{"compound": "C24H20CuN14O6", "space_group": "P-1", "method": "r2SCAN+rVV10", "volume [Å³ per atom]": 10}
{"compound": "RbBiCrI6", "space_group": "#5", "method": "r2SCAN+U+rVV10", "sizes of spin moments (with spin-orbit coupling, Cr) [μB]": 3.73}
{"compound": "CS14", "space_group": "#166", "method": "LDA+SOC", "remark": "doubtful", "hole mass (harmonic mean over directions) [m_e]": 3.239}
{"compound": "Ti2CoPd", "space_group": "#123", "method": "r2SCAN", "bulk modulus [GPa]": 159}
{"compound": "C14 Ta2Ni3Si", "method": "PBEsol", "shear modulus [GPa]": 125, "Young's modulus [GPa]": 320}
{"compound": "HfRh6SiP3", "space_group": "#174", "method": "r2SCAN", "plasma frequency [eV]": 2.13, "rms Fermi velocity [×10⁵ m/s]": 3.05, "resistivity times mean free path [×10⁻¹⁶ Ω m²]": 34.1, "lowest plasma frequency [eV]": 1.58, "highest plasma frequency [eV]": 2.93, "resistivity times mean free path along best axis [×10⁻¹⁶ Ω m²]": 18.9}
{"compound": "brownmillerite-type dicalcium aluminate", "method": "PBEsol", "remark": "doubtful", "hole mass (harmonic mean over directions) [m_e]": 1.281}
{"compound": "In3Ga5TeSe7", "space_group": "#156", "system": "neutral vacancy on the In sublattice (site 2 of 3), relative to the pure elements, supercell of 48 atoms", "method": "BEEF-vdW", "remark": "doubtful: it includes the strain energy of another functional's geometry", "formation energy [eV]": 1.5}
{"compound": "ScTi3N4", "space_group": "Cmmm", "method": "r2SCAN", "resistivity times mean free path along worst axis [×10⁻¹⁶ Ω m²]": 8.74}
{"compound": "ZnAlAsSe", "space_group": "#160", "system": "Si dopant on an Al site", "method": "r2SCAN with HSE06 band edges", "remark": "further charges may be stable", "unpaired electrons (charge +1)": 0.00, "unpaired electrons (charge 0)": 1}
{"compound": "Y4InGaO", "space_group": "#63", "method": "r2SCAN", "electrons per atom (filled shells, Y 4d)": 1.8, "band centre from the Fermi level (filled shells, Y 4d) [eV]": -2.17, "electrons per atom (filled shells, In 5s)": 1.2, "band centre from the Fermi level (filled shells, In 5s) [eV]": -5.66, "electrons per atom (filled shells, In 5p)": 2.7, "band centre from the Fermi level (filled shells, In 5p) [eV]": -1.47}
{"compound": "TmMnB4", "space_group": "#55", "method": "r2SCAN", "remark": "4f moments left out", "largest atomic moment [μB]": 1.95, "magnetisation [T]": 0.00, "size of the spin polarisation at Fermi level [%]": 0.00, "lead of parallel spins over the best other order [meV per magnetic atom]": -17}
{"compound": "P6_3/mmc Hf (10-11)/P4_2/mnm SnO2 (101) stack", "method": "r2SCAN+rVV10", "shortest distance across [Å]": 1.99, "interface dipole [eV]": -1.34}
{"compound": "YPdIn", "space_group": "Pnma", "method": "r2SCAN", "interband ε2 (0.5 eV)": 52, "interband ε2 (0.75 eV)": 45, "interband ε2 (1 eV)": 39, "interband ε2 (1.25 eV)": 29, "interband ε2 (1.5 eV)": 24, "interband ε2 (2 eV)": 18}
{"compound": "Co4FePtNi12", "space_group": "P-1", "system": "+2% uniaxial strain along [100]", "method": "HSE06", "calculated band gap [eV]": 0.0}
{"compound": "Ba3ZnSi3", "space_group": "#44", "method": "r2SCAN", "permittivity at 633 nm (ε1)": 6.6, "permittivity at 633 nm (ε2)": 11}